Computed values

DFT-r2SCAN predicts that tetragonal SnIn₈Mg₅ (space group I4̄, No. 82) has a unit-cell volume of 709.8 Å³, a number of atoms in the cell of 28 and a volume per atom of 25.35 Å³.
DFT-r2SCAN gives NaGaSi (space group P4/nmm) a unit-cell volume (Z = 2) of 123.8 Å³ and a volume per atom of 20.64 Å³.
DFT-PBEsol predicts that rock-salt TaC (space group Fm-3m) has a unit-cell volume of 87.52 Å³, a number of atoms in the cell of 8 and a volume per atom of 10.94 Å³.
r2SCAN+D4 predicts that alpha-BeI2 (space group Ibam) has a unit-cell volume of 421.6 Å³, a number of atoms in the cell of 12 and a volume per atom of 35.14 Å³.
r2SCAN+D3(BJ) predicts that orthorhombic CuMgO₂ (space group Cmme, No. 67) has a unit-cell volume of 147.4 Å³ and a number of atoms in the cell of 16.
PET-OMat-S (machine-learned potential) gives NaAgBaFeV2O8 (space group P3m1) a unit-cell volume of 201.3 Å³, a number of atoms in the cell of 14 and a volume per atom of 14.38 Å³.
DFT-HSE06 predicts that NaFePO5 (space group P1) has a unit-cell volume of 201.0 Å³ and a number of formula units Z of 2.
rev-vdW-DF2 predicts that monoclinic Ta₂CoSe₆ (space group C2/m, No. 12) has a unit-cell volume of 387.1 Å³ and a number of formula units Z of 2.
DFT-r2SCAN predicts that tetragonal In₃Fe (space group P4₂/mnm, No. 136) has a unit-cell volume of 349.0 Å³ and a number of formula units Z of 4.
r2SCAN+rVV10 predicts that rhombohedral YCaPS (space group R3m, No. 160) has a unit-cell volume (hexagonal axes) of 277.2 Å³, a number of formula units Z of 3 and a volume per atom of 23.10 Å³.
DFT-r2SCAN predicts that hexagonal V₂Ti₃Ge₃ (space group P6₃/mcm, No. 193) has a unit-cell volume (16 atoms) of 242.2 Å³.
AM05 gives tetragonal AlCd₂LiO₄ (space group I4̄2m, No. 121) a unit-cell volume (16 atoms) of 211.9 Å³.
DFT-r2SCAN gives rhombohedral Al₁₂Ga (space group R3̄, No. 148) a unit-cell volume (hexagonal axes, Z = 3) of 623.6 Å³.
DFT-PBE gives HfZrO4 (space group Pc) a unit-cell volume (12 atoms) of 137.1 Å³.
GFN1-xTB (tight binding) predicts that TaRu3O8 (space group Cmmm) (remark: doubtful: it relaxed to a cell whose proportions differ from the given one's by over 8%) has a unit-cell volume of 259.1 Å³ and a number of atoms in the cell of 24.
DFT-PBEsol predicts that orthorhombic Sn₂InCu₄Au (space group Pmm2, No. 25) has a unit-cell volume (Z = 1) of 141.6 Å³.
SevenNet-l3i5 (machine-learned potential) predicts that rhombohedral AlScCO (space group R3̄m, No. 166) has a unit-cell volume (hexagonal axes) of 283.2 Å³ and a number of atoms in the cell of 24.
DFT-PBE gives orthorhombic NiPtCoFe (space group Pmmm, No. 47) a unit-cell volume (4 atoms) of 49.80 Å³.
DFT-PBE gives tetragonal NpAs₂ (space group P4/nmm, No. 129) a unit-cell volume of 127.6 Å³ and a number of atoms in the cell of 6.
r2SCAN+rVV10 gives PN2H (space group P212121) a unit-cell volume of 151.8 Å³ and a number of atoms in the cell of 16.
DFT-PBE gives hexagonal LiBC (space group P6₃/mmc, No. 194) a unit-cell volume of 45.96 Å³, a number of formula units Z of 2 and a volume per atom of 7.660 Å³.
DFT-r2SCAN gives tetragonal Ga₅Co₄Rh (space group P4/mmm, No. 123) (remark: doubtful) a unit-cell volume (Z = 1) of 120.3 Å³ and a volume per atom of 12.03 Å³.
DFT-PBE predicts that MgO has a unit-cell volume (Z = 4) of 76.60 Å³ and a volume per atom of 9.575 Å³.
DFT-PBEsol predicts that tetragonal Al₅N₂P₂Sb (space group I4̄m2, No. 119) has a unit-cell volume of 337.6 Å³ and a number of formula units Z of 2.
PET-OMAD-S (machine-learned potential) predicts that orthorhombic PtRhRuV (space group Pmmm, No. 47) has a unit-cell volume of 54.13 Å³ and a number of atoms in the cell of 4.
PET-OMAD-S (machine-learned potential) predicts that L12 AuAg₃ (space group Pm3̄m, No. 221) has a unit-cell volume of 66.59 Å³, a number of atoms in the cell of 4 and a volume per atom of 16.65 Å³.
DFT-PBE predicts that hexagonal Al₇Ag (space group P6̄m2, No. 187) has a unit-cell volume of 133.6 Å³, a number of atoms in the cell of 8 and a volume per atom of 16.70 Å³.
DFT-PBEsol predicts that orthorhombic SnSi₂CGe₂ (space group Imm2, No. 44) has a unit-cell volume of 228.2 Å³ and a number of formula units Z of 2.
PET-OMat-S (machine-learned potential) predicts that CdCrMnO4 (space group C2/c) has a unit-cell volume of 342.6 Å³, a number of formula units Z of 4 and a volume per atom of 12.23 Å³.
r2SCAN+D4 predicts that orthorhombic La₂S₃ (space group Pnma, No. 62) has a unit-cell volume (20 atoms) of 500.2 Å³.
DFT-r2SCAN predicts that tetragonal Cd₂PbF₈ (space group I4̄2m, No. 121) has a unit-cell volume of 303.4 Å³ and a number of atoms in the cell of 22.
DFT-r2SCAN predicts that monoclinic BiCaBO₄ (space group C2/m, No. 12) has a unit-cell volume of 378.3 Å³ and a number of atoms in the cell of 28.